Q: What does r2SCAN, on the structure from HSE06 give for FHMg (C2/m)?
A: The electronic permittivity in r2SCAN is 2.03.

Q: What does r2SCAN, on the structure from HSE06 give for As2Cd (I4_122)?
A: The electronic permittivity in r2SCAN is 12.32.
Experiment gives it an electronic permittivity of 10 (high-frequency reflectivity).